First-principles data

Na4MoO5 (P21/c), temperature: 300
functional: Boltzmann equation in r²SCAN
average κ$_L$ (r2SCAN, 300 K): 2.16 W/mK
300 K lattice thermal conductivity (LTC) in the lowest-κ direction from r2SCAN Boltzmann transport calculations: 1.70 W/mK
κ$_L$ anisotropy (max/min) at 300 K from the r²SCAN phonon BTE: 1.42
mode-averaged phonon linewidth normalized by frequency at 300 K with the r2SCAN meta-GGA: 3.8 %
off-diagonal fraction κ$_{OD}$/κ$_L$ at 300 K (BTE, r2SCAN): 24.94 %

triclinic Cs2 Li2 O4 Ti1 (P$\bar{1}$, No. 2), temperature: 300
functional: Boltzmann equation in r²SCAN
average κ$_L$ (r2SCAN, 300 K): 1.03 W/mK
300 K lattice thermal conductivity (LTC) in the lowest-κ direction from r2SCAN Boltzmann transport calculations: 0.79 W/mK
κ$_L$ anisotropy (max/min) at 300 K from the r²SCAN phonon BTE: 1.49
average phonon linewidth-to-frequency ratio at 300 K from the Boltzmann transport equation with r2SCAN: 5.80 %
off-diagonal fraction κ$_{OD}$/κ$_L$ at 300 K (BTE, r2SCAN): 29.00 %

monoclinic Se1 Te1 Zr1 (P2$_1$/m, No. 11), temperature: 300
functional: Boltzmann equation in r²SCAN+rVV10
remark: without scattering by electrons
average κ$_L$ (r2SCAN, 300 K): 5.55 W/mK
300 K lattice thermal conductivity (LTC) in the lowest-κ direction from r2SCAN Boltzmann transport calculations: 1.27 W/mK
κ$_L$ anisotropy (max/min) at 300 K from the r²SCAN phonon BTE: 6.67

tetragonal Al2 P4 Sn1 Zn1 (I$\bar{4}$, No. 82), temperature: 300
functional: Boltzmann equation in r²SCAN
average κ$_L$ (r2SCAN, 300 K): 29.8 W/mK
300 K lattice thermal conductivity (LTC) in the lowest-κ direction from r2SCAN Boltzmann transport calculations: 29.44 W/mK
κ$_L$ anisotropy (max/min) at 300 K from the r²SCAN phonon BTE: 1.02
average phonon linewidth-to-frequency ratio at 300 K from the Boltzmann transport equation with r2SCAN: 0.60 %
off-diagonal fraction κ$_{OD}$/κ$_L$ at 300 K (BTE, r2SCAN): 0.25 %

rhombohedral Cr1 Mn2 O6 Sb1 (R3, No. 146), temperature: 300
functional: Boltzmann equation in r²SCAN
remark: without scattering by spins
average κ$_L$ (r2SCAN, 300 K): 8.31 W/mK
300 K lattice thermal conductivity (LTC) in the lowest-κ direction from r2SCAN Boltzmann transport calculations: 5.92 W/mK
κ$_L$ anisotropy (max/min) at 300 K from the r²SCAN phonon BTE: 1.60